Calculated properties

Formula & Space group & Theory & Fröhlich polaron coupling constant α_e of conduction-band electrons & Binding energy of the large electron polaron [meV] & Electron large-polaron effective mass [m_0] & Hole Fröhlich coupling constant α & Large hole polaron binding energy [meV] \\
\hline
monoclinic SnZnNa2S4 & Pc & r2SCAN & 1.15 & 42.3 & 0.458 & 2.25 & 84.3 \\